According to r2SCAN+rVV10, orthorhombic Ba₅SnBi₂ (space group No. 62) has a B/G of 1.62, a speed of sound (longitudinal) of 2.67 km s⁻¹, a transverse acoustic velocity of 1.55 km s⁻¹, an average sound speed v_avg of 1.72 km s⁻¹, a θ_Debye of 145 K and a glass limit of κ_lat of 0.26 W/(m K).
According to DFT (r2SCAN), tetragonal KSr₂Ta₃O₁₀ (space group No. 123) has a valence-band separation E_v1 − E_v2 of 0.00 eV.
According to DFT (PBEsol), Cd3ZnS3Te (space group P3m1) (-3% biaxial strain in the (0001) plane) has a calculated band gap of 0.00 eV.
At the DFT (r2SCAN) level, orthorhombic V₁₃W₃ (space group No. 38) shows a mean Bader basin volume V_Bader of V of 12.4 Å3 and a mean Bader basin volume V_Bader of W of 19.6 Å3.